DFT results

monoclinic Ni5S5O3 in Cm by DFT (r2SCAN) => unit cell volume 341.8 Å³, number of atoms in the cell 26
WAs in Cmcm by DFT-LDA => unit cell volume (24 atoms) 370.9 Å³
orthorhombic AlHf2 in Cmcm by MACE-MPA-0 (machine-learned potential) => unit cell volume 238.7 Å³, number of atoms in the cell 12
monoclinic GeSn2N4 in Pm by SevenNet-l3i5+D3(BJ) (machine-learned potential) => unit cell volume (Z = 2) 211.9 Å³
monoclinic LiScC2N4 in C2/m by hybrid DFT (HSE06) => unit cell volume (16 atoms) 182.7 Å³
monoclinic InGaSb2 in Cm by MACE-MPA-0 (machine-learned potential) => unit cell volume 211.7 Å³, number of formula units Z 2
tetragonal NiRhNb in I4mm by DFT (r2SCAN) => unit cell volume 84.76 Å³, number of formula units Z 2, volume per atom 14.13 Å³
monoclinic NiZr2P in P21/m by DFT (r2SCAN) => unit cell volume 133.8 Å³, number of formula units Z 2
rhombohedral Sn10Au4Ni in R-3m by DFT (PBEsol) => unit cell volume (hexagonal axes) 1071 Å³, number of atoms in the cell 45
orthorhombic ZnIr2Hf3 in Cmmm by DFT (r2SCAN) => unit cell volume 209.8 Å³, number of formula units Z 2
tetragonal ZrSr2O2S2 in I4/mmm by hybrid DFT (HSE06) => unit cell volume (14 atoms) 270.2 Å³, volume per atom 19.30 Å³
Na3TbTl4 in I-4m2 by DFT (r2SCAN) => unit cell volume (Z = 2) 418.6 Å³
monoclinic Zn2SrK2Se2S2 in Cm by DFT (r2SCAN) => unit cell volume (Z = 2) 487.7 Å³
orthorhombic Ru4Zr3P4 in Immm by DFT (r2SCAN) => unit cell volume 330.7 Å³, number of formula units Z 2
SrZrO3 in P63/mmc by r²SCAN+rVV10 => unit cell volume 440.7 Å³, number of atoms in the cell 30
Hf2CS MAX phase by DFT (r2SCAN) => unit cell volume (8 atoms) 118.8 Å³